DFT results

r²SCAN+rVV10 predicts that CdZn3Se4 (space group Amm2) has a Cv (T = 50 K) of 71.2 J/(mol K), a Cv (T = 100 K) of 136.8 J/(mol K), a Cv (T = 200 K) of 179.2 J/(mol K), a Cv (T = 298 K) of 189.6 J/(mol K), a Cv (T = 600 K) of 196.8 J/(mol K) and a Cv (T = 1000 K) of 198.4 J/(mol K). PBEsol+DMFT gives CuVO3 (space group Cmcm) an electronic heat capacity coefficient of 28.520 mJ/(mol K²). r2SCAN gives Mg11In9Ga4 (space group Cmmm) an energy above the hull (EAH) of 38 meV atom⁻¹, a cohesive energy of the solid of 2.26 eV per atom, a D(EF) of 0.34 per eV per atom, a bare electronic specific heat coefficient γ of 19.0 mJ/(mol K²) and a ρ of 5.04 g/cm^3. r2SCAN predicts that Ag4Te2Se (space group C2/m) has an energy above the hull (EAH) of 38 meV atom⁻¹, a cohesive energy of the solid of 2.71 eV per atom, a D(EF) of 0.15 per eV per atom, a bare electronic specific heat coefficient γ of 2.52 mJ/(mol K²), a ρ of 7.51 g/cm^3 and a ΔHf (incl. SOC) of -0.059 eV per atom. PBEsol+DMFT predicts that NiSbSe4 (space group C2/m) has an electronic heat capacity coefficient of 10.938 mJ/(mol K²). r2SCAN gives Mg3Pt4Ga (space group I4/mmm) an energy above the hull (EAH) of 0.0 meV atom⁻¹, a cohesive energy of the solid of 4.71 eV per atom, a D(EF) of 0.19 per eV per atom, a bare electronic specific heat coefficient γ of 3.52 mJ/(mol K²), a ρ of 12.61 g/cm^3 and a ΔHf (incl. SOC) of -0.838 eV per atom. r2SCAN predicts that Ho2HfS5 (space group Pnma) has a phonon entropy Sph(50 K) of 24.0 J/(mol K), a phonon entropy Sph(100 K) of 76.8 J/(mol K), a phonon entropy Sph(200 K) of 173.6 J/(mol K), a phonon entropy Sph(298 K) of 243.2 J/(mol K), a phonon entropy Sph(600 K) of 376.0 J/(mol K) and a phonon entropy Sph(1000 K) of 476.8 J/(mol K). r2SCAN predicts that MoRuZn (space group I4mm) has an energy above the hull (EAH) of 81 meV atom⁻¹, a cohesive energy of the solid of 4.49 eV per atom, a D(EF) of 0.47 per eV per atom, a bare electronic specific heat coefficient γ of 3.30 mJ/(mol K²) and a ρ of 10.19 g/cm^3.